When h-HoMnO3 is calculated with B3LYP (remark: 4f moments left out), the spin moment at the Mn site is 3.21 Bohr magnetons. In the lab, it shows an ordered moment of 3.5 μB (hexagonal, for Mn, 4.2 K).